Simulation summary

We ran r2SCAN on BaNi₂In (space group Pmma, no. 51) and found that its unit cell volume is 176.3 Å³, its number of formula units Z is 2 and its volume per atom is 22.04 Å³.
We ran PBE on Ba₃Zn₃AsPTeO₁₄ (space group P3, no. 143) and found that its unit cell volume (Z = 1) is 353.4 Å³.
When BN (boron nitride) (space group F4̄3m, no. 216) is calculated with r2SCAN+D4, the unit cell volume (8 atoms) is 46.80 Å³.
When Na₅LiO₆ (space group R32, no. 155) is calculated with r2SCAN+D3(BJ)-ATM, the unit cell volume (hexagonal axes, Z = 3) is 424.2 Å³.
We ran SevenNet-l3i5+D3(BJ) (machine-learned potential) on Ba2Sr4TiO8 (space group I4/mmm) and found that its unit cell volume (30 atoms) is 546.1 Å³.
We ran r2SCAN0 on MnIrSn (space group F4̄3m, no. 216) and found that its unit cell volume is 233.2 Å³ and its number of formula units Z is 4.
When Mg₃GeO₄ (space group Cm, no. 8) is calculated with LDA, the unit cell volume (Z = 2) is 168.2 Å³.
When wolframite indium tantalate is calculated with PBEsol, the unit cell volume (Z = 2) is 144.8 Å³.